Computed values

LuRh2(100)/TlF(100) contact
functional: r2SCAN+rVV10 with HSE06 band edges
remark: this method failed a lab check: a barrier's change between two metals on one substrate
Schottky barrier Φ_n: 0.81 eV
Schottky barrier Φ_p: 2.68 eV